1. Na3MnIn3Br8 in R-3m, #166: r²SCAN+U+rVV10 shifted to the HSE06 gap photon energy hν at the 1 per micron onset of direct absorption 3.71 eV, calculated absorption onset relative to the band gap 0.86 eV, photon energy hν at the 10 per micron onset of direct absorption 3.77 eV, coefficient of direct absorption for 589 nm light 0.00 per μm, η_max of an ideal 0.5 μm thick solar cell (direct transitions only) 0.4 %
2. C12H15FN2O4 in C2, #5: r²SCAN+rVV10 shifted to the HSE06 gap photon energy hν at the 1 per micron onset of direct absorption 4.42 eV, calculated absorption onset relative to the band gap 0.00 eV, photon energy hν at the 10 per micron onset of direct absorption 4.43 eV, coefficient of direct absorption for 589 nm light 0.00 per μm, η_max of an ideal 0.5 μm thick solar cell (direct transitions only) 0.0 %
3. marokite (CaMn2O4): r²SCAN+U shifted to the HSE06 gap photon energy hν at the 1 per micron onset of direct absorption 3.69 eV, calculated absorption onset relative to the band gap 0.04 eV, photon energy hν at the 10 per micron onset of direct absorption 3.93 eV, coefficient of direct absorption for 589 nm light 0.00 per μm, η_max of an ideal 0.5 μm thick solar cell (direct transitions only) 0.6 %
4. BaBi2Mo4O16 in C2/c, #15: r²SCAN shifted to the HSE06 gap + SOC photon energy hν at the 1 per micron onset of direct absorption 3.80 eV, calculated absorption onset relative to the band gap 0.01 eV, photon energy hν at the 10 per micron onset of direct absorption 3.85 eV, coefficient of direct absorption for 589 nm light 0.00 per μm, η_max of an ideal 0.5 μm thick solar cell (direct transitions only) 0.3 %
5. ordered K0.8Na0.2F in R-3m, #166: r²SCAN shifted to the HSE06 gap photon energy hν at the 1 per micron onset of direct absorption 8.24 eV, calculated absorption onset relative to the band gap 0.05 eV, photon energy hν at the 10 per micron onset of direct absorption 8.95 eV, coefficient of direct absorption for 589 nm light 0.00 per μm, η_max of an ideal 0.5 μm thick solar cell (direct transitions only) 0.0 %
6. SiOCl2 in P-1, #2: r²SCAN+rVV10 shifted to the HSE06 gap photon energy hν at the 1 per micron onset of direct absorption 7.62 eV, calculated absorption onset relative to the band gap 0.48 eV, photon energy hν at the 10 per micron onset of direct absorption 8.34 eV, coefficient of direct absorption for 589 nm light 0.00 per μm, η_max of an ideal 0.5 μm thick solar cell (direct transitions only) 0.0 %
7. K4SnSiS6 in P1, #1: r²SCAN+rVV10 shifted to the HSE06 gap photon energy hν at the 1 per micron onset of direct absorption 3.75 eV, calculated absorption onset relative to the band gap 0.16 eV, photon energy hν at the 10 per micron onset of direct absorption 4.35 eV, coefficient of direct absorption for 589 nm light 0.00 per μm, η_max of an ideal 0.5 μm thick solar cell (direct transitions only) 0.4 %
8. C30H30N8O6 in P-1, #2: r²SCAN+rVV10 shifted to the HSE06 gap photon energy hν at the 1 per micron onset of direct absorption 3.56 eV, calculated absorption onset relative to the band gap 0.03 eV, photon energy hν at the 10 per micron onset of direct absorption 3.62 eV, coefficient of direct absorption for 589 nm light 0.00 per μm, η_max of an ideal 0.5 μm thick solar cell (direct transitions only) 1.0 %
9. K2PbBeBr6 in R3: r²SCAN shifted to the HSE06 gap + SOC photon energy hν at the 1 per micron onset of direct absorption 4.25 eV, calculated absorption onset relative to the band gap 0.10 eV, photon energy hν at the 10 per micron onset of direct absorption 4.25 eV, coefficient of direct absorption for 589 nm light 0.00 per μm, η_max of an ideal 0.5 μm thick solar cell (direct transitions only) 0.0 %
10. MgUB2O7 in Pbcm, #57: r²SCAN shifted to the HSE06 gap photon energy hν at the 1 per micron onset of direct absorption 4.52 eV, calculated absorption onset relative to the band gap 0.15 eV, photon energy hν at the 10 per micron onset of direct absorption 4.76 eV, coefficient of direct absorption for 589 nm light 0.00 per μm, η_max of an ideal 0.5 μm thick solar cell (direct transitions only) 0.0 %
11. Sr2Cu(AsO4)2 in C2/m, #12: r²SCAN shifted to the HSE06 gap photon energy hν at the 1 per micron onset of direct absorption 4.29 eV, calculated absorption onset relative to the band gap 0.07 eV, photon energy hν at the 10 per micron onset of direct absorption 4.29 eV, coefficient of direct absorption for 589 nm light 0.00 per μm, η_max of an ideal 0.5 μm thick solar cell (direct transitions only) 0.0 %
12. LaCm3O4Cl4 in Amm2, #38: r²SCAN shifted to the HSE06 gap photon energy hν at the 1 per micron onset of direct absorption 5.80 eV, calculated absorption onset relative to the band gap 0.29 eV, photon energy hν at the 10 per micron onset of direct absorption 6.04 eV, coefficient of direct absorption for 589 nm light 0.00 per μm, η_max of an ideal 0.5 μm thick solar cell (direct transitions only) 0.0 %
13. SrCaHf2O6 in Pmc2_1, #26: r²SCAN shifted to the HSE06 gap photon energy hν at the 1 per micron onset of direct absorption 6.13 eV, calculated absorption onset relative to the band gap 0.13 eV, photon energy hν at the 10 per micron onset of direct absorption 6.44 eV, coefficient of direct absorption for 589 nm light 0.00 per μm, η_max of an ideal 0.5 μm thick solar cell (direct transitions only) 0.0 %
14. YSbI6 in C2, #5: r²SCAN shifted to the HSE06 gap + SOC photon energy hν at the 1 per micron onset of direct absorption 2.82 eV, calculated absorption onset relative to the band gap 0.05 eV, photon energy hν at the 10 per micron onset of direct absorption 2.93 eV, coefficient of direct absorption for 589 nm light 0.00 per μm, η_max of an ideal 0.5 μm thick solar cell (direct transitions only) 6.6 %
15. BaSrMo2O8 in I-4m2, #119: r²SCAN shifted to the HSE06 gap photon energy hν at the 1 per micron onset of direct absorption 5.53 eV, calculated absorption onset relative to the band gap 0.12 eV, photon energy hν at the 10 per micron onset of direct absorption 5.89 eV, coefficient of direct absorption for 589 nm light 0.00 per μm, η_max of an ideal 0.5 μm thick solar cell (direct transitions only) 0.0 %
16. FrMnHP3O10 in C2: r²SCAN+U shifted to the HSE06 gap photon energy hν at the 1 per micron onset of direct absorption 3.22 eV, calculated absorption onset relative to the band gap 0.37 eV, photon energy hν at the 10 per micron onset of direct absorption 6.55 eV, coefficient of direct absorption for 589 nm light 0.00 per μm, η_max of an ideal 0.5 μm thick solar cell (direct transitions only) 2.3 %
17. SrPbO2 in P2_1/m, #11: r²SCAN+rVV10 shifted to the HSE06 gap photon energy hν at the 1 per micron onset of direct absorption 3.45 eV, calculated absorption onset relative to the band gap 0.27 eV, photon energy hν at the 10 per micron onset of direct absorption 3.85 eV, coefficient of direct absorption for 589 nm light 0.00 per μm, η_max of an ideal 0.5 μm thick solar cell (direct transitions only) 1.3 %
18. Al2PuCmO6 in Cm, #8: r²SCAN shifted to the HSE06 gap photon energy hν at the 1 per micron onset of direct absorption 3.16 eV, calculated absorption onset relative to the band gap 0.06 eV, photon energy hν at the 10 per micron onset of direct absorption 3.27 eV, coefficient of direct absorption for 589 nm light 0.00 per μm, η_max of an ideal 0.5 μm thick solar cell (direct transitions only) 2.7 %
19. Mg30CrVO32 in P4/mmm, #123: r²SCAN+U shifted to the HSE06 gap photon energy hν at the 1 per micron onset of direct absorption 5.48 eV, calculated absorption onset relative to the band gap 2.69 eV, photon energy hν at the 10 per micron onset of direct absorption 5.55 eV, coefficient of direct absorption for 589 nm light 0.00 per μm, η_max of an ideal 0.5 μm thick solar cell (direct transitions only) 0.2 %
20. CmH2Br in R-3m, #166: r²SCAN+rVV10 shifted to the HSE06 gap photon energy hν at the 1 per micron onset of direct absorption 3.11 eV, calculated absorption onset relative to the band gap 0.46 eV, photon energy hν at the 10 per micron onset of direct absorption 3.85 eV, coefficient of direct absorption for 589 nm light 0.00 per μm, η_max of an ideal 0.5 μm thick solar cell (direct transitions only) 2.9 %
21. NaPb2PuCl8 in P2/m, #10: r²SCAN+rVV10 shifted to the HSE06 gap photon energy hν at the 1 per micron onset of direct absorption 5.15 eV, calculated absorption onset relative to the band gap 1.72 eV, photon energy hν at the 10 per micron onset of direct absorption 5.96 eV, coefficient of direct absorption for 589 nm light 0.00 per μm, η_max of an ideal 0.5 μm thick solar cell (direct transitions only) 0.1 %
22. CsCmNb2O7 in Pmc21: r²SCAN shifted to the HSE06 gap photon energy hν at the 1 per micron onset of direct absorption 4.11 eV, calculated absorption onset relative to the band gap 0.44 eV, photon energy hν at the 10 per micron onset of direct absorption 5.19 eV, coefficient of direct absorption for 589 nm light 0.00 per μm, η_max of an ideal 0.5 μm thick solar cell (direct transitions only) 0.2 %
23. ZnS in P3m1: r²SCAN shifted to the HSE06 gap photon energy hν at the 1 per micron onset of direct absorption 3.41 eV, calculated absorption onset relative to the band gap 0.03 eV, photon energy hν at the 10 per micron onset of direct absorption 4.60 eV, coefficient of direct absorption for 589 nm light 0.00 per μm, η_max of an ideal 0.5 μm thick solar cell (direct transitions only) 1.6 %
24. KPrSeS in R3m: r²SCAN+rVV10 shifted to the HSE06 gap (remark: 4f levels left out) photon energy hν at the 1 per micron onset of direct absorption 3.35 eV, calculated absorption onset relative to the band gap 0.56 eV, photon energy hν at the 10 per micron onset of direct absorption 3.48 eV, coefficient of direct absorption for 589 nm light 0.00 per μm, η_max of an ideal 0.5 μm thick solar cell (direct transitions only) 1.6 %
25. CdHCl3 in P2_1/m, #11: r²SCAN+rVV10 shifted to the HSE06 gap photon energy hν at the 1 per micron onset of direct absorption 5.39 eV, calculated absorption onset relative to the band gap 0.34 eV, photon energy hν at the 10 per micron onset of direct absorption 6.05 eV, coefficient of direct absorption for 589 nm light 0.00 per μm, η_max of an ideal 0.5 μm thick solar cell (direct transitions only) 0.0 %
26. K3OsN3 in Cmcm: r²SCAN shifted to the HSE06 gap photon energy hν at the 1 per micron onset of direct absorption 3.97 eV, calculated absorption onset relative to the band gap 0.46 eV, photon energy hν at the 10 per micron onset of direct absorption 4.64 eV, coefficient of direct absorption for 589 nm light 0.00 per μm, η_max of an ideal 0.5 μm thick solar cell (direct transitions only) 0.3 %
27. K3LaBi2S6 in C2/m, #12: r²SCAN+rVV10 shifted to the HSE06 gap photon energy hν at the 1 per micron onset of direct absorption 3.38 eV, calculated absorption onset relative to the band gap 0.36 eV, photon energy hν at the 10 per micron onset of direct absorption 3.45 eV, coefficient of direct absorption for 589 nm light 0.00 per μm, η_max of an ideal 0.5 μm thick solar cell (direct transitions only) 1.8 %
28. SbO2H5Cl6 in C2/c: r²SCAN+rVV10 shifted to the HSE06 gap photon energy hν at the 1 per micron onset of direct absorption 3.49 eV, calculated absorption onset relative to the band gap 0.31 eV, photon energy hν at the 10 per micron onset of direct absorption 3.74 eV, coefficient of direct absorption for 589 nm light 0.00 per μm, η_max of an ideal 0.5 μm thick solar cell (direct transitions only) 1.3 %
29. Mg3Fe2O5 in P-1, #2: r²SCAN+U shifted to the HSE06 gap photon energy hν at the 1 per micron onset of direct absorption 3.29 eV, calculated absorption onset relative to the band gap 0.27 eV, photon energy hν at the 10 per micron onset of direct absorption 5.49 eV, coefficient of direct absorption for 589 nm light 0.00 per μm, η_max of an ideal 0.5 μm thick solar cell (direct transitions only) 1.8 %
30. MnSnVCl6 in P-31c, #163: r²SCAN+U+rVV10 shifted to the HSE06 gap photon energy hν at the 1 per micron onset of direct absorption 3.41 eV, calculated absorption onset relative to the band gap 0.15 eV, photon energy hν at the 10 per micron onset of direct absorption 3.71 eV, coefficient of direct absorption for 589 nm light 0.00 per μm, η_max of an ideal 0.5 μm thick solar cell (direct transitions only) 1.6 %
31. C4H6CuO6 in P2_1/c, #14: r²SCAN+rVV10 shifted to the HSE06 gap photon energy hν at the 1 per micron onset of direct absorption 4.65 eV, calculated absorption onset relative to the band gap 0.27 eV, photon energy hν at the 10 per micron onset of direct absorption 4.71 eV, coefficient of direct absorption for 589 nm light 0.00 per μm, η_max of an ideal 0.5 μm thick solar cell (direct transitions only) 0.0 %
32. KBiMgBr6 in P312, #149: r²SCAN+rVV10 shifted to the HSE06 gap photon energy hν at the 1 per micron onset of direct absorption 4.31 eV, calculated absorption onset relative to the band gap 0.02 eV, photon energy hν at the 10 per micron onset of direct absorption 4.41 eV, coefficient of direct absorption for 589 nm light 0.00 per μm, η_max of an ideal 0.5 μm thick solar cell (direct transitions only) 0.0 %